First-principles data

trigonal In2Se3 in P-3m1 by HSE06 → calculated VBM–CBM gap 0.61 eV; vs experiment: In2Se3 (α): band gap = 1.2 eV
tetragonal Ba2ScO3Br in P4/nmm by HSE06 → calculated VBM–CBM gap 5.00 eV
monoclinic KInP2S7 in C2, under 0.5 GPa by GW (G0W0 from r2SCAN) → calculated VBM–CBM gap 3.72 eV
orthorhombic KLa2CuSe4 in Cmcm by HSE06 → calculated VBM–CBM gap 1.79 eV